Computed values

trieuropium tetrasulfide [I-43d] was studied in HSE06, where its spin magnetic moment of Eu equals 6.38 μB. Within r²SCAN+rVV10, the (30-1) surface plane of Zn2TeSe [Cm] (ZnTeSe (out of Zn3Te2Se2) termination above Zn, from the bulk band edges) is found to have a valence band maximum below the vacuum level of 5.53 eV. Mo2NpO6 [P4_2/mnm] was studied in r²SCAN+U, where its N_6d(EF) of Np in states/(eV·Np atom) equals 0.042, its N_5f(EF) of Np in states/(eV·Np atom) equals 0.42, its N_4d(EF) of Mo in states/(eV·Mo atom) equals 0.40 and its N_2p(EF) of O in states/(eV·O atom) equals 0.071. Within r²SCAN+rVV10, BiNbLu2O8 [C2] is found to have a volume of 12.1 Å3/atom. SnAlBa2S5 [Cmc2_1] was studied in r²SCAN+rVV10 (remark: has imaginary modes), where its most imaginary phonon frequency equals -119 1/cm. Within r²SCAN + SOC, Sr2Sb2S5 [Ima2] is found to have a valence-band spin-splitting energy of 39 meV, a spin-splitting coefficient αVB of 1.1 eV Å, a magnitude of the conduction-band spin splitting of 81 meV and a conduction-band spin-splitting coefficient α of 1.6 eV Å. PtHfGe [Pnma] was studied in r²SCAN + SOC (remark: The undoped crystal's own electrons and holes change the coefficient by 10 μV/K or more up to 10²⁰ per cm³ at 300 K, up to 10²¹ at 600 K and up to 10²¹ at 900 K, and the second set's often at heavier doping and lower temperature too. Those values, of which some even have their sign reversed, hang on the overlap, and on giving electrons and holes the same relaxation time. HSE06 gives these bands no gap), where its intrinsic conductivity per unit relaxation time (σ/τ) at T = 300 K equals 13 ×10¹⁸ per Ω m s, its intrinsic conductivity per unit relaxation time (σ/τ) at T = 600 K equals 18 ×10¹⁸ per Ω m s and its intrinsic conductivity per unit relaxation time (σ/τ) at T = 900 K equals 24 ×10¹⁸ per Ω m s. Within r2SCAN, La3Mg2In3 [Immm] is found to have an E_f of -0.46 eV atom⁻¹. A P_S center in platinum disulphide [R-3m] was studied in r²SCAN+rVV10 with HSE06 band edges, where its 300 K emission peak width (FWHM) for capture of a CBM electron by the 0 charge state equals 0.25 eV. TaNb2Au2 [I4/mmm] was studied in r2SCAN, where its bare intraband plasma frequency ħω_p equals 4.19 eV, its unscreened plasma energy (minimum over polarisation directions) equals 3.27 eV, its position of the lowest plasmon resonance equals 14.14 eV, its total solar absorptance of an opaque surface equals 42 %, its daylight transmittance of a 10 nm film equals 17 % and its spectral width of the hyperbolic regime equals 0.00 eV. Li14P2O3N6 [P-3] (at 300 K) was studied in r2SCAN, where its third-order anharmonic force in classically sampled thermal configurations as a percent of the harmonic force equals 16, its four-phonon scattering as a percentage of all scattering of heat-carrying phonons equals 5 and its coherences' conductivity κC as a percentage of total lattice thermal conductivity equals 12. La4CoPt [C2/c] was studied in r2SCAN, where its E_f equals -0.44 eV atom⁻¹. Al2Ag2La [I4/mmm] (-0.75% biaxial strain in the (110) plane) was studied in PET-MAD-S 1.6 (machine-learned potential) (remark: doubtful: it relaxed to a cell whose proportions differ from the given one's by over 8%), where its min. optical phonon freq. at Γ (imag. as negative) equals 80.69 1/cm. LaHCl2 [P63/mmc] was studied in r²SCAN+rVV10, where its energy above hull (E_hull) equals 0.0 meV per atom, its E_coh equals 4.46 eV atom⁻¹ and its mass density equals 3.87 g/cc. Within r²SCAN + SOC, electrons in CdMg3Se4 [P-43m] is found to have a highest power factor normalised by the relaxation time at 300 K of 1.8 ×10¹⁰ W/(m K² s), a highest power factor normalised by the relaxation time at 600 K of 4.9 ×10¹⁰ W/(m K² s) and a highest power factor normalised by the relaxation time at 900 K of 8.8 ×10¹⁰ W/(m K² s). Au3Cr [Pm-3m] was studied in LDA, where its min. optical phonon freq. at Γ (imag. as negative) equals 88.31 1/cm. KH2PO4 [Fdd2] was studied in r2SCAN, where its electron effective mass along the a axis equals 0.51 m_0, its electron m* (∥ b) equals 0.51 m_0 and its effective electron mass in the c direction equals 0.56 m_0. Within r2SCAN, magnesium monosulfide [Pmmn] is found to have a Voigt–Reuss–Hill shear modulus of 16.31 GPa, an E_VRH of 43.50 GPa, a polycrystalline Poisson's ratio ν (Hill average) of 0.333, an aggregate compressional wave velocity VP of 5.815 km/s and a polycrystalline shear wave velocity of 2.908 km/s. Within HSE06 + SOC, electrons in NbO5As [P4/n] is found to have a highest power factor normalised by the relaxation time at 300 K of 6.7 ×10¹⁰ W/(m K² s), a highest power factor normalised by the relaxation time at 600 K of 17 ×10¹⁰ W/(m K² s) and a highest power factor normalised by the relaxation time at 900 K of 22 ×10¹⁰ W/(m K² s). Within r²SCAN+U+rVV10, VCa3Cl8 [R-3m] is found to have an energy above hull (E_hull) of 41 meV per atom and a mass density of 2.42 g/cc. Within r2SCAN, Ir2BaAs2 [I4/mmm] is found to have a modulus of rigidity (G) of 47 GPa and a Young's modulus of 120 GPa. Within HSE06 + SOC, In0.25Al0.75As/In0.6875Ga0.3125As on InP(001) is found to have a conduction band discontinuity ΔEc (positive if higher in In0.6875Ga0.3125As) of -0.915 eV, a valence band discontinuity ΔEv (positive if higher in In0.25Al0.75As) of -0.360 eV, a calculated energy gap of In0.25Al0.75As of 1.753 eV and a calculated energy gap of In0.6875Ga0.3125As of 0.477 eV. KMn(CO3)F [P-6c2] was studied in r²SCAN+U, where its potassium 3p occupation number per atom equals 6.0, its normalized first moment of the occupied K 3p projected density of states about the VBM equals -12.12 eV, its manganese 3d occupation number per atom equals 5.2, its normalized first moment of the occupied Mn 3d projected density of states about the VBM equals -1.95 eV, its carbon 2p occupation number per atom equals 1.4 and its normalized first moment of the occupied C 2p projected density of states about the VBM equals -6.63 eV. F-43m CdTe(110) on Fm-3m Na2Se(110) was studied in r²SCAN+rVV10 with HSE06 band edges, where its valence band discontinuity ΔEv (positive if higher in CdTe) equals 1.16 eV and its conduction band discontinuity ΔEc (positive if higher in CdTe) equals -0.493 eV. A Te_Bi center in half-Heusler yttrium palladium bismuthide (in the growth that favours it most) was studied in r²SCAN with HSE06 band edges, where its charge-state +1 formation energy (EF at the VB maximum) equals 0.46 eV and its charge-state 0 formation energy (EF at the VB maximum) equals 0.75 eV. Within r2SCAN, Pt2RhYGe2 [P-3m1] is found to have an electronic density of states at the Fermi level N(EF) of 0.40 per eV per atom. Within PBEsol+DMFT, the (110) surface of VIrAl2 [Fm-3m] (8.5 Å film) is found to have a largest screened d-shell local moment in the paramagnetic phase of 2.960 μB and a largest instantaneous d-shell magnetic moment of 3.244 μB. IrRh3Sr2 [R-3m] was studied in r2SCAN, where its modulus of rigidity (G) equals 46.8 GPa, its Young's modulus equals 125 GPa, its Poisson's ratio equals 0.34, its mass density equals 9.86 g/cc, its bulk modulus B equals 127 GPa and its universal elastic anisotropy (AU) equals 0.08. Within HSE06, LiNaFr2Se2 [P-4m2] (+3% uniaxial strain along [100]) is found to have a calculated band-gap energy of 2.64 eV. the Ima2 Ca2Ga2O5(010)/P3_221 SiO2(10-10) interface was studied in r²SCAN+rVV10 with HSE06 band edges, where its valence band discontinuity ΔEv (positive if higher in Ca2Ga2O5) equals 1.85 eV and its conduction band discontinuity ΔEc (positive if higher in Ca2Ga2O5) equals -2.01 eV. Within r²SCAN+rVV10, C6H16N6O10Zn [C2/c] is found to have a VB1–VB2 splitting of 0.00 eV. Within r²SCAN+rVV10, KPuCl6 [C2/m] is found to have a DOS effective mass md* of the conduction band of 6.5 m_0, an effective density of states at the conduction band edge at 300 K of 4.1e+20 cm⁻³, an energy separation to the next conduction band of the same spin of 0.28 eV, a hole effective mass mh* of 3.4 m_0, a density-of-states mass md* for holes of 2.6 m_0 and a valence band effective density of states Nv at 300 K of 1e+20 cm⁻³.